| Formula | Space group | Theory | Remark | Result |
|---|---|---|---|---|
| orthorhombic KMgCl$_{3}$ | - | r2SCAN+rVV10 | - | conventional cell volume 472.2 Å³; number of atoms in the cell 20; volume per atom 23.61 Å³ |
| FeSi-type PtAl | - | PET-MAD-S 1.6 (machine-learned potential) | - | conventional cell volume (8 atoms) 116.4 Å³ |
| Ag1 Cl2 F4 Te1 | I4/mmm, tetragonal | DFT (PBEsol) | - | conventional cell volume (Z = 2) 365.1 Å³ |
| Hf2 Se6 Ti1 | C2/m, monoclinic | optB88-vdW | - | conventional cell volume (Z = 2) 440.9 Å³ |
| Br5 Cl1 Ge1 Rb2 | I4mm, tetragonal | DFT (r2SCAN) | - | conventional cell volume 574.1 Å³; number of atoms in the cell 18 |
| Au3 Mn1 | Pm$\bar{3}$m, cubic | WC | not the ground state | conventional cell volume (Z = 1) 67.42 Å³; volume per atom 16.86 Å³ |
| C1 Hf4 O1 | Cmmm, orthorhombic | DFT (r2SCAN) | - | conventional cell volume 189.3 Å³; number of atoms in the cell 12; volume per atom 15.77 Å³ |
| B1 Ga1 N2 | P$\bar{6}$2m, hexagonal | r2SCAN+rVV10 | - | conventional cell volume (Z = 3) 134.8 Å³ |